First-principles data

r²SCAN+rVV10 predicts that Ca2AuTe (space group Cmcm) has a V/N of 29 A^3/atom.
HSE06+D3 predicts that B2BrI5 (space group Pm) (at 6 GPa) has a calculated bandgap energy of 2.7 eV.
r²SCAN+rVV10 predicts that tetragonal CuMnTe2 (space group P-4m2) has a mean net atomic charge of Cu from Bader analysis of 0.24 e, a mean net atomic charge of Mn from Bader analysis of 0.92 e and a mean net atomic charge of Te from Bader analysis of -0.58 e.
r2SCAN gives the neutral Ga vacancy (V_Ga) (site 2 of 3) in orthorhombic InGa2As3 (space group Pmm2) (relative to the pure elements, supercell of 24 atoms) (remark: doubtful) a defect formation enthalpy ΔH_f of 3.5 eV.
r²SCAN+rVV10 predicts that orthorhombic InAsS3 (space group Pnma) (at T = 300 K) has a median mean free path Λ of thermal energy carriers of 14 nm, a median phonon group velocity (heat-carrying modes) of 1.9 km s⁻¹ and a median heat-carrier lifetime of 7.3 ps.
r2SCAN predicts that Np2O2Cl4F (space group Cmmm) has a V/N of 24 A^3/atom.
r2SCAN predicts that amorphous TiO2-La2O3-BaO-ZrO2 (17.6 mol% La2O3, 14.1 mol% BaO and 8.2 mol% ZrO2, balance TiO2) (remark: a learned potential made the glass) has a static k value of 22.171.
r²SCAN with HSE06 band edges gives interstitial H in LiCuCO3 (space group P21/c) an unpaired-electron count n_unp at a net charge of +1 of 0.00, an unpaired-electron count n_unp at a net charge of 0 of 1 and an unpaired-electron count n_unp at a net charge of -1 of 0.00.
r2SCAN predicts that hexagonal KIrO2 (space group P63/mmc) (remark: doubtful: two programs disagree under PBEsol) has a mean nearest-neighbor separation of 2.243 Å and a ⟨d⟩ from the Ir site to its 6 NNs of 2.101 Å.
r2SCAN predicts that the Mössbauer signal from 193Ir nuclei in monoclinic Ni4Ir2Pt3 (space group C2/m) has a δ_IS (Ir, rel. to Ir metal) of 0.32 mm/s.
r²SCAN+rVV10 gives C16H26O2S2 (space group P-1) an electron effective mass of 3.00 mₑ.
r2SCAN predicts that cubic Ca6In2ON (space group Fm-3m) has a free-carrier plasma frequency of 3.94 eV, a square root of the mean-square Fermi velocity of 4.89 ×10⁵ m/s, a λ × ρ_0 of 16.9 ×10⁻¹⁶ Ω m² and a degree of spin polarization of the current of -4 %.
r²SCAN+U gives KLiNpBr6 (space group P-31c) an asymmetry parameter of the electric field gradient at Br of 0.62, a Br quadrupolar coupling magnitude of 80.8 MHz and a highest nuclear quadrupole resonance frequency of bromine of 42.9 MHz.
r2SCAN predicts that monoclinic Sc4GePTe2 (space group P2/m) has an elastic constant C11 of 146 GPa, an elastic constant C12 of 40.1 GPa, an elastic constant C13 of 49.3 GPa, an elastic constant C22 of 146 GPa, an elastic constant C23 of 50.0 GPa and an elastic constant C33 of 133 GPa.
PBEsol predicts that tetragonal Mg3BN3 (space group P4/mmm) has a formation energy per atom of -0.9 eV per atom.
r2SCAN gives BaCa2MoO6 (space group R-3) a m_h (∥ ab) of 4.2 mₑ and a hole effective mass along the c axis of 31 mₑ.